P-type conduction in Pb3Mg3(TeO6)(PO4)2 (P321) was studied in HSE06+SOC, where its Seebeck coefficient at 300 K (doping 1e+18 per cm³) equals 619 μV/K, its Seebeck coefficient at 300 K (doping 1e+19 per cm³) equals 422 μV/K, its Seebeck coefficient at 300 K (doping 1e+20 per cm³) equals 236 μV/K and its Seebeck coefficient at 300 K (doping 1e+21 per cm³) equals 91 μV/K.
CrRu2Ir (P4/mmm) was studied in r2SCAN, where its interband ε2 (3 eV) equals 30 and its interband ε2 (5 eV) equals 6.5.
Rb2KBP2 (C2/c) was studied in r2SCAN+rVV10, where its electron mass (at 5° from [10−1]) equals 0.36 m_e, its electron mass (at 5° from [101]) equals 0.77 m_e and its electron mass (along b) equals 1.6 m_e.
TiTa3Ge2C2 (P3m1) was studied in r2SCAN, where its states at Fermi level with spin-orbit coupling equals 0.43 per eV per atom.
Within DD-RSH-CAM, a magnesium substitutional on indium in In2(CN2)3 (R-3c) (remark: further charges may be stable) is found to have a transition level above valence band (0/-1) of 1.18 eV and a transition level below conduction band (0/-1) of 3.51 eV.
Ta4FeCo (I422) (+1.5% shear strain between [110] and [001]) was studied in SevenNet-0 (machine-learned potential), where its energy relative to the unstrained cell equals 0.490 meV/atom and its shear stress equals 0.670 GPa.
Within r2SCAN, quasi-harmonic to first order, double perovskite Ba2MnWO6 is found to have a mean linear thermal expansion at 300 K by r2SCAN of 9.9 10⁻⁶/K, a mean linear thermal expansion from 300 to 1000 K by r2SCAN of 10.8 10⁻⁶/K, a mean Grüneisen parameter at 300 K by r2SCAN of 1.60 and a thermal pressure coefficient at 300 K by r2SCAN of 3.94 MPa/K.
Sr2RuIrSi2 (P-4m2) was studied in r2SCAN, where its plasma frequency equals 2.97 eV, its rms Fermi velocity equals 4.56 ×10⁵ m/s, its resistivity times mean free path equals 26.8 ×10⁻¹⁶ Ω m², its lowest plasma frequency equals 2.83 eV, its highest plasma frequency equals 3.24 eV and its resistivity times mean free path along best axis equals 23.7 ×10⁻¹⁶ Ω m².
CePt3B (P4mm) was studied in r2SCAN, where its nearest neighbours (Pt–B) equals 2.11 Å and its nearest neighbours (Ce–Pt) equals 2.90 Å.
CsMg4SbTe3 (P-3m1) was studied in optB86b-vdW, where its magnetic moment equals 0.00 μB/atom.
AcGeIrO6 (P-31c) was studied in r2SCAN, where its hole mass (in the ab plane) equals 1.9 m_e.
CuScSe2 (Pmm2) (at 0.5 GPa) was studied in vdW-DF2 (remark: without LO-TO splitting), where its highest zone-center phonon equals 262 cm-1.